LaV0.5Ti0.5O3 (Pnma), random alloy | r²SCAN+U | mean atomic volume: 12.4 Å^3/atom
V5GaSi2 (I4/mcm) | r2SCAN | mean atomic volume: 13.3 Å^3/atom